First-principles data

Formula  Space group  Functional  Volume of the conventional unit cell [Å³]  Number of atoms in the cell
AsK2Tl  Amm2, No. 38  SevenNet-0 (machine-learned potential)  300.6  8